DFT results

- Rb2CdCl2Br2 [I4/mmm]: DFT (LDA) low-frequency dielectric constant 9
- GaAl2P3 [Cc]: DFT (r2SCAN) low-frequency dielectric constant 10
- RbKBa4Bi2O10 [C2/m]: r2SCAN+D4 low-frequency dielectric constant 22
- γ-cobalt metavanadate [P-1]: r2SCAN+U and HSE06 low-frequency dielectric constant 15
- ordered K0.5Rb0.5HF2 [I422], at 2 GPa: DFT (r2SCAN) low-frequency dielectric constant 6
- Ca3HfZr2N6 [C2/m]: DFT (r2SCAN) low-frequency dielectric constant 72
- Ca2CdO3 [P-3m1]: r2SCAN+D4 low-frequency dielectric constant 15
- ordered Mg0.5Zn0.5SiP2 [I-4]: HSEsol low-frequency dielectric constant 10